First-principles data

Within HSE06, NbWMoMn [Imm2] is found to have a unit-cell volume (Z = 2) of 118.8 Å³.

Pb2SSe [R-3m] was studied in SevenNet-l3i5 (machine-learned potential), where its unit-cell volume (hexagonal axes) equals 343.0 Å³, its number of formula units Z equals 3 and its volume per atom equals 28.58 Å³.

Within EAM (force field), Au2Al [C2/c] is found to have a unit-cell volume of 205.0 Å³ and a number of atoms in the cell of 12.

K3AuO [Pm-3m] was studied in PBEsol, where its unit-cell volume (Z = 1) equals 141.0 Å³.

Within r2SCAN+rVV10, perovskite lutetium nickelate [Pnma] is found to have a unit-cell volume of 202.0 Å³ and a number of formula units Z of 4.

Ge3Si2C3 [Fmm2] was studied in PBEsol, where its unit-cell volume equals 425.7 Å³, its number of formula units Z equals 4 and its volume per atom equals 13.30 Å³.

Th2RhAu [P21/m] was studied in r2SCAN, where its unit-cell volume equals 200.2 Å³ and its number of atoms in the cell equals 8.

NaCu4O5 [P-1] was studied in r2SCAN, where its unit-cell volume equals 214.4 Å³ and its number of atoms in the cell equals 20.

lutetium chloride (LuCl3) [C2/m] was studied in PBE+D3(BJ), where its unit-cell volume equals 460.4 Å³, its number of formula units Z equals 4 and its volume per atom equals 28.77 Å³.

Within PBEsol, BaPbHf2S6 [P4/mmm] is found to have a unit-cell volume (Z = 1) of 238.4 Å³ and a volume per atom of 23.84 Å³.

Within PBEsol, yttrium sesquicarbide (Y2C3) [I-43d] is found to have a unit-cell volume of 539.8 Å³, a number of atoms in the cell of 40 and a volume per atom of 13.49 Å³.

Within PBEsol, WC-type niobium nitride is found to have a unit-cell volume of 21.31 Å³ and a number of formula units Z of 1.

NiCoCu4Al6 [P2/m] was studied in LDA, where its unit-cell volume equals 151.2 Å³ and its number of formula units Z equals 1.

Within r2SCAN+D3(BJ), Sn5MgO6 [P4mm] is found to have a unit-cell volume (12 atoms) of 207.7 Å³.

thortveitite-type In2Ge2O7 [C2/m] was studied in r2SCAN, where its unit-cell volume equals 285.4 Å³ and its number of atoms in the cell equals 22.

Within PBE, Hf3CrCo5Ni3 [R3m] is found to have a unit-cell volume (hexagonal axes) of 473.8 Å³ and a number of formula units Z of 3.